DFT results

1. BaLa$_2$Co in P$\bar{3}$m1, #164: DFT-r2SCAN net magnetization 0.13 μ_B/atom
2. C$_{16}$H$_{12}$N$_8$Se$_2$ in P$\bar{1}$, #2: SCAN0 calculated direct gap E$_g$,dir 3.733 eV
3. Li$_2$CdZrF$_8$ in I$\bar{4}$, #82: DFT-HSE06 calculated minimum vertical gap between the valence and conduction bands 8.28 eV, bandgap calculated with spin–orbit coupling (SOC) 8.26 eV
4. As$_4$GeS$_8$ in F$\bar{4}$3m, #216, at 4.5 GPa: HSE06+BSE median energy of optical transitions 4.015 eV
5. Zr2VNi9 in P4/mmm: DFT-r2SCAN density of states at the Fermi energy 0.35 per eV per atom
6. Ba$_2$NiPd in R3m, #160: r2SCAN + spin-orbit coupling orbital moment μ$_L$ of Pd with magnetisation parallel to [110] 0.004 Bohr magnetons
7. WMo$_3$Te$_2$Se$_2$S$_4$ in P3m1, #156: r2SCAN+rVV10 mean atoms-in-molecules (AIM) basin volume for W 13.4 Å^3, mean atoms-in-molecules (AIM) basin volume for Mo 13.9 Å^3, mean atoms-in-molecules (AIM) basin volume for Te 26.9 Å^3, mean atoms-in-molecules (AIM) basin volume for Se 23.8 Å^3, mean atoms-in-molecules (AIM) basin volume for S 22.1 Å^3
8. 4H-SiC in P63mc, P on Si's site next to interstitial H: DFT-r2SCAN (+2/0) CTL above the VBM 0.93 eV
9. WMoIrCu in Pmm2: DFT-PBEsol average volume per atom 14.1 Å³/atom
10. Re$_4$IrC in Pmm2, #25: DFT-r2SCAN bulk modulus B$_0$ 405 GPa
11. BaSbSe$_3$ in P2$_1$/c, #14: r2SCAN+rVV10 magnitude of C$_Q$(Sb) 129 MHz, highest NQR transition frequency for Sb 36.0 MHz
12. EuSnP in P4/nmm: r2SCAN+rVV10 net magnetization 2.24 μ_B/atom
13. Sc$_2$VAl$_3$ in R$\bar{3}$m, #166: DFT-r2SCAN free-carrier plasma frequency 2.63 eV, root-mean-square Fermi velocity 3.01 ×10⁵ m/s, ρλ 22.7 ×10⁻¹⁶ Ω m², minimum plasma frequency 1.22 eV, largest principal plasma frequency 3.10 eV, figure of merit ρλ along the optimal transport axis 16.5 ×10⁻¹⁶ Ω m²
14. TiCu2As2 in P-3m1: r2SCAN+rVV10 net magnetization 0.00 μ_B/atom
15. LiNpSe$_2$ in R$\bar{3}$m, #166: DFT-r2SCAN μ_0M_s 0.47 T
16. CoSc$_2$SnO$_6$ in R3, #146: r2SCAN+U average volume per atom 11.6 Å³/atom
17. scandium pyrogermanate in P2$_1$/c, #14: DFT-r2SCAN electronic dielectric permittivity ε$_{el}$ (r2SCAN meta-GGA) 3.63
18. monoclinic CaGe$_2$O$_5$, at 16 GPa: MVS hole effective mass m$_h$* harmonically averaged over directions 2.657 m_e
19. CaRh$_2$In$_9$ in P6/mmm, #191: DFT-r2SCAN bare Drude plasma energy 3.51 eV, smallest eigenvalue of the unscreened plasma frequency tensor 3.33 eV, lowest plasmon frequency 12.24 eV, quasi-static Q$_{LSPR}$ (−ε$_1$/ε$_2$) at 633 nm 0.29, fraction of incident sunlight absorbed by an opaque specimen 36 %, visible light transmittance of a 10 nm film 15 %
20. ScHfZr6 in P-6m2, neutral Hf-on-Zr antisite (site 2 of 2), 24-atom cell, from the pure elements: PET-OMat-S (machine-learned potential) energy of formation 0.03 eV
21. holmium oxysulfate in C2/c, #15, at 300 K: DFT-r2SCAN lattice contribution to the thermal conductivity along a within one grain of size 100 nm 2.0 W/m·K, lattice contribution to the thermal conductivity along b within one grain of size 100 nm 4.2 W/m·K, single-grain lattice thermal conductivity κ$_l$ (c axis, 100 nm grain) 3.8 W/m·K
22. La$_5$Ag in P4/mmm, #123, +2% biaxial strain in the (110) plane: DFT-PBEsol frequency of the lowest Γ-point optical mode (negative values denote imaginary frequencies) 38.61 1/cm
23. CdGeAsP in Cc, #9: r2SCAN + spin-orbit coupling (remark: The undoped crystal's own electrons and holes change the coefficient by 10 μV/K or more up to 10¹⁸ per cm³ at 900 K, and the second set's often at heavier doping and lower temperature too. Those values hang on the gap, and on giving electrons and holes the same relaxation time. r2SCAN usually makes a gap too narrow. HSE06 gives these bands a gap of 1.06 eV) intrinsic thermopower at 600 K -356 uV/K, intrinsic thermopower at 900 K -244 uV/K
24. strontium hexafluorozirconate in Fm$\bar{3}$m, #225: DFT-r2SCAN bulk modulus B$_0$ 51 GPa
25. CaNiZn$_4$ in P$\bar{6}$m2, #187: DFT-r2SCAN ρ$_0$ × λ (∥ c) 8.672 10⁻¹⁶ Ω m²
26. LaCu2GeP in P4/nmm: DFT-r2SCAN free-carrier plasma frequency 3.10 eV, root-mean-square Fermi velocity 7.71 ×10⁵ m/s, ρλ 44.5 ×10⁻¹⁶ Ω m², minimum plasma frequency 1.05 eV, largest principal plasma frequency 3.73 eV, figure of merit ρλ along the optimal transport axis 31.9 ×10⁻¹⁶ Ω m²
27. Cs$_2$ZnHfS$_4$ in Fddd, #70: r2SCAN+rVV10 magnitude of C$_Q$(Zn) 7.32 MHz, highest NQR transition frequency for Zn 2.20 MHz, electric field gradient V$_{zz}$ at Hf -8.25 ×10²¹ V/m², hafnium electric field gradient (EFG) asymmetry parameter 0.60, magnitude of C$_Q$(Hf) 672 MHz, highest NQR transition frequency for Hf 139 MHz
28. Mg$_6$AgIn$_3$ in P2$_1$/m, #11: DFT-r2SCAN average volume per atom 21.6 Å³/atom
29. RbYbBr$_3$ in Pnma, #62: DFT-HSE06 calculated minimum vertical gap between the valence and conduction bands 3.06 eV, bandgap calculated with spin–orbit coupling (SOC) 2.42 eV, calculated direct band gap with SOC 2.42 eV
30. AlGaN2 in P3m1, P3m1 order with 12% unlike pairs: r2SCAN+D3(BJ) (remark: doubtful: it includes the strain energy of another functional's geometry) E$_f$ -1.22 eV per atom
31. HfZr$_3$O$_8$ in I$\bar{4}$2m, #121, Hf self-interstitial: r2SCAN with HSE06 band edges (remark: further charges may be stable) emission bandwidth at room temperature for hole capture by a center of charge +3 0.57 eV
32. Fe$_4$N(111) (Pm$\bar{3}$m) grown on PdCu$_3$(111) (Pm$\bar{3}$m), coincidence cell 2: r2SCAN+rVV10 interfacial work of separation 4.20 J/m^2, minimum interfacial distance 2.53 angstrom, ΔΦ (Fe$_4$N relative to PdCu$_3$) -0.00116 eV